Nb2B (R3m) was studied in DFT (PBEsol), where its frequency of the lowest Γ-point optical mode (negative values denote imaginary frequencies) equals -93.06 cm⁻¹.